With r²SCAN+rVV10, we obtain for B2 C1 Th1 in R-3m, no. 166 a volume of the conventional unit cell (hexagonal axes) of 443.9 Å³, a number of formula units Z of 9 and a volume per atom of 12.33 Å³.
Calculations on Ag1 Cu1 I4 Na2 in P-42m, no. 111 with DFT-r2SCAN yield a unit cell volume (Z = 1) of 296.7 Å³.
With PET-OMat-S (machine-learned potential), we obtain for ZnIn2SnSb4 in I-42m a unit cell volume (16 atoms) of 555.2 Å³ and a volume per atom of 34.70 Å³.
Calculations on Al5 Fe1 in P-62m, no. 189 with DFT-PBEsol yield a volume of the unit cell (Z = 1) of 84.49 Å³.
Calculations on Cs3Bi2I6Cl3 in P-3m1 with DFT-PBE yield a cell volume (Z = 1) of 636.3 Å³.
With DFT-PBEsol, we obtain for Fe1 Mo1 Ti2 in P4/mmm, no. 123 a unit cell volume of 55.58 Å³, a number of formula units Z of 1 and a volume per atom of 13.89 Å³.
Calculations on CaAuCuGe2 in I-4m2 with HISS+SOC yield a unit cell volume of 188.0 Å³ and a number of atoms in the cell of 10.
With HSEsol, we obtain for Ca1 I3 Tl1 in R-3, no. 148 a conventional cell volume (hexagonal axes) of 1300 Å³ and a number of atoms in the cell of 30.
With rigid-ion Morse (force field), we obtain for Ba1 O6 Sr1 Ti2 in Imm2, no. 44 (remark: doubtful) a cell volume V (20 atoms) of 249.2 Å³.
Calculations on O6 Pa1 Sc1 Sr2 in I4/m, no. 87 with DFT-PBE yield a unit cell volume (Z = 2) of 298.0 Å³.
With DFT-PBE, we obtain for Al1 As1 P1 Sb1 in Pmm2, no. 25 a unit cell volume of 320.1 Å³, a number of atoms in the cell of 12 and a volume per atom of 26.67 Å³.
Calculations on Br9 Rb3 Sb2 in P-3m1, no. 164 with DFT-r2SCAN yield a conventional cell volume of 519.7 Å³ and a number of atoms in the cell of 14.
Calculations on ilmenite ZnSnO3 with rigid-ion Morse (force field) yield a conventional cell volume (hexagonal axes, 30 atoms) of 336.6 Å³ and a volume per atom of 11.22 Å³.
With optB88-vdW, we obtain for HfZrSe2Te2 in P3m1 a conventional cell volume of 173.7 Å³ and a number of atoms in the cell of 6.
Calculations on B6 Gd1 Ta1 Zr1 in P63/mmc, no. 194 with DFT-r2SCAN yield a volume of the conventional unit cell of 187.7 Å³ and a number of formula units Z of 2.
Calculations on Br3 Cl3 Cs2 Pb2 in P4mm, no. 99 with PET-OMat-S (machine-learned potential) yield a cell volume of 407.8 Å³ and a number of formula units Z of 1.
Calculations on chalcopyrite CuAlTe2 with rVV10 yield a unit-cell volume (Z = 4) of 458.5 Å³.
With DFT-r2SCAN, we obtain for Li3BiO4 in Fmmm a cell volume (32 atoms) of 316.3 Å³ and a volume per atom of 9.885 Å³.
With PET-OMAD-S (machine-learned potential), we obtain for Ag1 Br5 Cl1 Cs2 Ge1 in I4mm, no. 107 a cell volume (20 atoms) of 606.0 Å³.
Calculations on In1 Ni3 in Pmmn, no. 59 with DFT-r2SCAN yield a unit-cell volume of 101.3 Å³ and a number of atoms in the cell of 8.
With DFT-PBE, we obtain for Ba1 S2 in C2/c, no. 15 a volume of the conventional unit cell of 362.4 Å³ and a number of formula units Z of 4.
Calculations on Au1 Cd2 in Immm, no. 71 with DFT-r2SCAN yield a conventional cell volume of 119.1 Å³, a number of atoms in the cell of 6 and a volume per atom of 19.86 Å³.
With DFT-r2SCAN, we obtain for K2GaInO4 in P2/m a volume of the unit cell of 106.4 Å³ and a number of formula units Z of 1.
With DFT-PBEsol, we obtain for Bi1 Cd1 Cl1 S2 in Pnma, no. 62 a volume of the unit cell of 464.7 Å³, a number of formula units Z of 4 and a volume per atom of 23.24 Å³.
Calculations on Ag1 Ca1 S1 Se2 Y1 in Cmcm, no. 63 with DFT-r2SCAN yield a unit cell volume of 562.5 Å³ and a number of formula units Z of 4.
Calculations on NaFeO3 in R-3 with r²SCAN+U yield a unit cell volume (hexagonal axes, 30 atoms) of 331.5 Å³ and a volume per atom of 11.05 Å³.
With DFT-PBEsol, we obtain for As1 Mg2 P3 Pb2 in C2, no. 5 a volume of the conventional unit cell of 430.0 Å³ and a number of formula units Z of 2.
Calculations on Ag7 Zn3 in C2/m, no. 12 with PET-OMAD-S (machine-learned potential) yield a conventional cell volume (Z = 2) of 316.0 Å³ and a volume per atom of 15.80 Å³.
With Stillinger-Weber (force field), we obtain for Hg1 S7 Se1 Zn7 in Pm, no. 6 a volume of the conventional unit cell (16 atoms) of 334.9 Å³.
With r²SCAN+D3(BJ), we obtain for S8 Sn3 Zr1 in Cm, no. 8 a cell volume (24 atoms) of 553.5 Å³.
Calculations on Hf1 Si4 Ti3 in P21/m, no. 11 with PET-OMat-S (machine-learned potential) yield a unit cell volume of 248.8 Å³ and a number of formula units Z of 2.
With DFT-r2SCAN, we obtain for Na2AgCoF6 in P21/c a unit cell volume of 248.6 Å³ and a number of atoms in the cell of 20.